We ran r2SCAN on Y2NiMn5O12 (Immm) and found that its conventional cell volume (Z = 2) is 411.6 Å³.

When orthorhombic PtSi (Pnma) is calculated with PET-OMat-S (machine-learned potential), the conventional cell volume is 122.5 Å³, the number of formula units Z is 4 and the volume per atom is 15.31 Å³.

We ran r²SCAN+rVV10 on Ti2NbB4Cl2 (P-3m1) and found that its conventional cell volume (Z = 1) is 108.1 Å³ and its volume per atom is 12.01 Å³.

We ran HISS on V4CrMo (Cmmm) and found that its conventional cell volume (Z = 2) is 156.0 Å³ and its volume per atom is 13.00 Å³.

We ran HSEsol on TlMg11Se8S4 (P1) and found that its conventional cell volume (48 atoms) is 1210 Å³.

We ran MS1 on PdNiSb (F-43m) and found that its conventional cell volume is 201.5 Å³ and its number of atoms in the cell is 12.

We ran r2SCAN on CsY3Zn4Te2 (P-3m1) and found that its conventional cell volume (Z = 2) is 552.2 Å³.

When Mg2TiH6 (Immm) is calculated with r2SCAN, the conventional cell volume is 146.0 Å³ and the number of atoms in the cell is 18.

When Mo6SnGa (P4/mmm) is calculated with rMS-RPBEl, the conventional cell volume is 127.4 Å³, the number of formula units Z is 1 and the volume per atom is 15.93 Å³.

We ran r²SCAN+rVV10 on Ni2MnGa (I4/mmm) and found that its conventional cell volume is 94.80 Å³ and its number of atoms in the cell is 8.

When Ga3BP4 (Pmm2) is calculated with GFN1-xTB (tight binding), the conventional cell volume (Z = 1) is 157.7 Å³ and the volume per atom is 19.72 Å³.

When ReOCl4 (I4) is calculated with r²SCAN+rVV10, the conventional cell volume (Z = 2) is 277.8 Å³ and the volume per atom is 23.15 Å³.

We ran PBEsol on Ba2Au4InSi3 (P-4m2) and found that its conventional cell volume (Z = 1) is 217.5 Å³.

We ran LDA+SOC on 1T-TaS2 (P-3m1) and found that its conventional cell volume is 53.71 Å³ and its number of atoms in the cell is 3.

When NiAl3SiN5 (P-42_1m) is calculated with r2SCAN, the conventional cell volume (40 atoms) is 401.6 Å³.

We ran PET-OMat-S (machine-learned potential) on PbRu2SnO6 (P4/mmm) and found that its conventional cell volume (10 atoms) is 125.8 Å³.